Computed values

## Mg-Rh-In compound MgRhIn (P4_2/mmc)
r²SCAN results
absorption of a small sphere in water (400 to 700 nm): 31 μm²/μm³
absorption of a small sphere in water (700 to 1350 nm): 6.8 μm²/μm³

## Ta-Fe-Al compound Ta2FeAl3 (P6_3/mmc)
r²SCAN results
absorption of a small sphere in water (400 to 700 nm): 12 μm²/μm³
absorption of a small sphere in water (700 to 1350 nm): 4.9 μm²/μm³

## magnesium nickel germanide Mg2NiGe (P6_3/mmc)
r²SCAN results
absorption of a small sphere in water (400 to 700 nm): 12 μm²/μm³
absorption of a small sphere in water (700 to 1350 nm): 5.4 μm²/μm³

## barium hafnium zinc arsenide BaHfZnAs3 (P2_1/m)
r²SCAN+rVV10 results
absorption of a small sphere in water (400 to 700 nm): 15 μm²/μm³
absorption of a small sphere in water (700 to 1350 nm): 7.0 μm²/μm³

## La-Co compound LaCo4 (I4/mmm)
r²SCAN results
absorption of a small sphere in water (400 to 700 nm): 16 μm²/μm³
absorption of a small sphere in water (700 to 1350 nm): 4.7 μm²/μm³

## Nb3Pt2N (P4132)
r²SCAN results
absorption of a small sphere in water (400 to 700 nm): 12 μm²/μm³
absorption of a small sphere in water (700 to 1350 nm): 4.3 μm²/μm³

## Y-Mg-Al compound YMg2Al2 (I4/mmm)
r²SCAN results
absorption of a small sphere in water (400 to 700 nm): 15 μm²/μm³
absorption of a small sphere in water (700 to 1350 nm): 4.5 μm²/μm³

## Y-Cu-Sn compound YCu2Sn (P6_3/mmc)
r²SCAN results
absorption of a small sphere in water (400 to 700 nm): 11 μm²/μm³
absorption of a small sphere in water (700 to 1350 nm): 8.4 μm²/μm³